[r2SCAN] orthorhombic In3AlP2N2 (Pmm2): volume of the unit cell = 149.2 Å³, number of formula units Z = 1
[PBEsol] rhombohedral InGa5B2N8 (R3m): volume of the unit cell (hexagonal axes, 48 atoms) = 502.3 Å³
[r²SCAN+rVV10] rhombohedral InTiS2 (R-3m): volume of the unit cell (hexagonal axes) = 250.9 Å³, number of atoms in the cell = 12
[PBEsol] orthorhombic La3Y3Zn3Mg2Al (Imm2): volume of the unit cell = 603.7 Å³, number of atoms in the cell = 24, volume per atom = 25.15 Å³